Sc<sub>2</sub>NiAuC in #123
functional: r²SCAN
3d-projected electron count per Sc site in the occupied bands: 1.8
mean energy of the filled scandium 3d states measured from the Fermi level: -2.69 eV
3d-projected electron count per Ni site in the occupied bands: 8.7
mean energy of the filled nickel 3d states measured from the Fermi level: -2.42 eV
5d-projected electron count per Au site in the occupied bands: 9.6
mean energy of the filled gold 5d states measured from the Fermi level: -5.15 eV

KBeP<sub>3</sub>O<sub>9</sub> in #19, at 300 K
functional: r²SCAN
third-order force as a percentage of the second-order force for classical thermal displacements: 13

CaY2Te2Se2 in P2/m
functional: r²SCAN+rVV10
average on-site force constant of Ca: 71 N/m
average on-site force constant of Y: 113 N/m
average on-site force constant of Te: 85 N/m
average on-site force constant of Se: 92 N/m

rock-salt hafnium carbide in #225, CB electrons
functional: HSE06 + spin-orbit coupling
thermopower S with 1e+18 carriers/cm³ at 600 K: -18 μV K⁻¹
thermopower S with 1e+19 carriers/cm³ at 600 K: -18 μV K⁻¹
thermopower S with 1e+20 carriers/cm³ at 600 K: -18 μV K⁻¹
thermopower S with 1e+21 carriers/cm³ at 600 K: -17 μV K⁻¹

C-type yttrium oxide, interstitial Al atom (Al<sub>i</sub>)
functional: HSE
PL FWHM (300 K, hole capture, initial charge +2): 0.64 eV

Na<sub>2</sub>Mg<sub>2</sub>Si<sub>2</sub>O<sub>7</sub> in #162
functional: TM
theoretical min. direct gap: 4.021 eV

tantalum pentoxide in #8
functional: r²SCAN
Fröhlich α (electrons): 4.17
electron polaron binding energy E<sub>p</sub>: 330 meV
electron polaron effective mass: 8.2 m_0
dimensionless Fröhlich hole–phonon coupling constant: 3.99
hole polaron binding energy: 311 meV
polaron-renormalized hole effective mass: 6.9 m_0

Ba3AsCl3 in Pm-3m
functional: r²SCAN+rVV10
ΔE<sub>hull</sub>: 66 meV atom⁻¹
crystal binding energy relative to isolated atoms: 4.35 eV atom⁻¹
volumetric mass density: 3.73 g/cm3

In2HfS3 in P21/m
functional: HSE06 + spin-orbit coupling
S (undoped, third-best conducting axis, 300 K): -169 μV K⁻¹
S (undoped, third-best conducting axis, 600 K): -120 μV K⁻¹
S (undoped, third-best conducting axis, 900 K): -114 μV K⁻¹

MgIn<sub>2</sub>GeP<sub>4</sub> in #82
functional: HSE
theoretical E<sub>g</sub> (direct): 1.66 eV
theoretical SOC-corrected band gap: 1.63 eV
volumetric mass density: 3.94 g/cm3
E<sub>compound</sub> − E<sub>competing</sub> phases: 18 meV atom⁻¹

InVBr<sub>2</sub>F in #123
functional: r²SCAN+U
5s-projected electron count per In site in the occupied bands: 1.9
occupied In 5s band center relative to the valence band maximum: -3.03 eV
5p-projected electron count per In site in the occupied bands: 0.7
occupied In 5p band center relative to the valence band maximum: -3.72 eV
3d-projected electron count per V site in the occupied bands: 3.5
occupied V 3d band center relative to the valence band maximum: -0.90 eV

FeCoNi<sub>4</sub> in #12
functional: GGA-PBEsol
phonon-limited electrical resistivity at 300 K in the lowest-resistivity direction: 2.02 μΩ cm
mean spin polarisation of the phonon-limited current: 90 %
magnitude of the average transport spin polarization (electron–phonon scattering only): 90 %
maximum spin polarization of the phonon-limited current over all directions: 94 %

MgWO<sub>3</sub>(TeO<sub>3</sub>) in #146
functional: r²SCAN+rVV10
effective hole mass parallel to the ab plane: 4.5 m_0
effective mass of holes in the c direction: 2.6 m_0

Rb<sub>2</sub>KTlCl<sub>6</sub> in #14
functional: r²SCAN+rVV10
mean atomic volume: 31.2 Å³ per atom

Ti2Bi in I4/mmm
functional: r²SCAN
3d-projected electron count per Ti site in the occupied bands: 3.0
mean energy of the filled titanium 3d states measured from the Fermi level: -1.47 eV
6s-projected electron count per Bi site in the occupied bands: 1.6
mean energy of the filled bismuth 6s states measured from the Fermi level: -11.98 eV
6p-projected electron count per Bi site in the occupied bands: 3.7
mean energy of the filled bismuth 6p states measured from the Fermi level: -3.87 eV

ordered Ba<sub>3</sub>PBr<sub>1.5</sub>Cl<sub>0.5</sub> in #12
functional: r²SCAN+rVV10
unscreened plasma energy of the conduction electrons: 2.92 eV
lowest of the three principal unscreened plasma energies: 2.86 eV
lowest plasmon energy: 1.41 eV
photon-energy span of the clear window above the plasmon: 0.63 eV
total solar absorptance of an opaque surface: 69 %
luminous transmittance of a 10 nm thick film: 79 %

strontium sulfate in #14, at 600 K
functional: r²SCAN
frequency at which the normalised accumulated lattice thermal conductivity reaches 50%: 55 cm⁻¹

R-3c LaAlO3(10-14) on I-42d CuGaS2(110), fit 2
functional: r²SCAN+rVV10
ideal work of separation: 1.34 J/m^2
minimum atom–atom distance between film and substrate: 1.89 Å
interface dipole Δ: -1.31 eV

NaCo2Si3 in Cmcm
functional: r²SCAN+rVV10
volumetric mass density: 4.45 g/cm3
E<sub>compound</sub> − E<sub>competing</sub> phases: 107 meV atom⁻¹
crystal binding energy relative to isolated atoms: 4.53 eV atom⁻¹
DOS(E<sub>F</sub>): 0.42 per eV per atom

EuTi<sub>2</sub>Ir<sub>2</sub> in #139, on the lattice of CaTi2Ir2
functional: GGA-PBEsol
remark: without LO-TO splitting
maximum zone-center phonon frequency (no LO-TO splitting): 300 cm⁻¹

NaCa2PuTe4 in P2/m
functional: r²SCAN+rVV10
largest sphere-integrated spin magnetic moment: 4.97 μ_B

La<sub>3</sub>CuGe<sub>3</sub> in #44
functional: r²SCAN
theoretical E<sub>g</sub>: 0.00 eV

ordered Mg<sub>0.75</sub>Cd<sub>0.25</sub>S in #215, at 300 K
functional: r²SCAN
frequency ω at which the normalized cumulative κ<sub>L</sub> of 100 nm grains reaches 50%: 101 cm⁻¹
frequency ω at which the normalized cumulative κ<sub>L</sub> of 100 nm grains reaches 90%: 188 cm⁻¹

SrOsFeSe<sub>6</sub> in #162
functional: GGA-PBEsol
remark: not the ground state
mean atomic volume: 21.9 Å³ per atom